First-principles data

According to HSE06 with spin-orbit coupling, BaSn2 (P-3m1) has an Eg (HSE06+SOC) of 0.00 eV and a signed inversion gap at the HSE06 level (positive if normal, negative if inverted) of -1.52 eV.
According to HSE06 with spin-orbit coupling, Sb2Sn4Te (R-3m) has an Eg (HSE06+SOC) of 0.00 eV, a signed inversion gap at the HSE06 level (positive if normal, negative if inverted) of -0.96 eV and a topological gap (HSE06) of 0.00 eV.